First-principles data

Task: estimate the DFT-HSE06 result for double perovskite Ca2FeWO6 (P2_1/c, No. 14).
Answer: calculated least direct gap 2.27 eV and calculated band gap with spin-orbit coupling 2.09 eV

Q: What does r2SCAN+U give for FeIn(BO3)2 (R-3)?
A: The isochoric specific heat at 298 K is 0.542 J/(g K).

Q: What does DFT-r2SCAN give for ZrTa5 (Cmmm, No. 65)?
A: The states at the Fermi level per eV per atom of its element (Zr 4d) is 1.21 and the states at the Fermi level per eV per atom of its element (Ta 5d) is 1.18.

Q: What does r2SCAN+U give for Ba2MnNbO6 (C2/c, No. 15)?
A: The rms displacement at 298 K (Ba, a) is 0.073 Å, the rms displacement at 298 K (Ba, b) is 0.075 Å, the rms displacement at 298 K (Ba, c) is 0.074 Å, the rms displacement at 298 K (Mn, a) is 0.058 Å, the rms displacement at 298 K (Mn, b) is 0.064 Å and the rms displacement at 298 K (Mn, c) is 0.058 Å.

Q: What does mBJ give for MgMn3SeSTe2 (Pm, No. 6) (lattice parameters set to MgCd3SeSTe2 values)?
A: The net magnetic moment is 1.9 μB/atom.

Q: What does DFT-r2SCAN give for Mg2Zn3Al2 (C2/m)?
A: The plasma frequency is 8.48 eV, the rms Fermi velocity is 12.3 ×10⁵ m/s, the resistivity times mean free path is 8.78 ×10⁻¹⁶ Ω m², the lowest plasma frequency is 7.58 eV, the highest plasma frequency is 9.14 eV and the resistivity times mean free path along best axis is 7.84 ×10⁻¹⁶ Ω m².

Q: What does DFT-r2SCAN give for Ba3Ag4Al7 (C2/m, No. 12)?
A: The states at the Fermi level is 0.39 per eV per atom.

Q: What does r2SCAN+rVV10 give for the ZrSiTe–1L InSe interface?
A: The unrelaxed work of separation is 0.236 J/m², the spacing is 3.56 Å, the work function of the contact is 4.92 eV and the change of vacuum level on adding the sheet is 0.00599 eV.

Q: What does DFT-PBEsol give for Rb2K2ZnP2 (R-3m, No. 166) (+3.6% [1-100] uniaxial strain)?
A: The energy relative to the unstrained cell is 3.159 meV/atom and the uniaxial stress, positive in tension is 0.794 GPa.

Task: estimate the DFT-r2SCAN result for Cd4HgSTe4 (R3m, No. 160) (remark: without LO-TO splitting).
Answer: highest zone-center phonon frequency 265 cm-1

Q: What does MACE-MPA-0 (machine-learned potential) give for BaPdBiO6 (P312)?
A: The volume is 17 Å³/atom.

Task: estimate the DFT-HSE06 result for ScAuAl (P-62m, No. 189).
Answer: calculated band gap 0.0 eV

Task: estimate the DFT-HSE06 result for Mo3Ru5 (P-6m2, No. 187).
Answer: calculated band gap 0.0 eV

Task: estimate the r2SCAN+rVV10 result for AuInS2 (Pnma, No. 62).
Answer: field gradient Vzz (In) 14.4 ×10²¹ V/m², field gradient's asymmetry (In) 0.11, quadrupole coupling size (In) 269 MHz and highest NQR line (In) 44.8 MHz

Task: estimate the DFT-r2SCAN result for MgPtSn (Pnma, No. 62).
Answer: absorption of a small sphere in water (400 to 700 nm) 17 μm²/μm³ and absorption of a small sphere in water (700 to 1350 nm) 5.2 μm²/μm³

Task: estimate the DFT-HSE06 result for TiMo2Al2 (P4/mbm, No. 127).
Answer: formation energy -0.3 eV/atom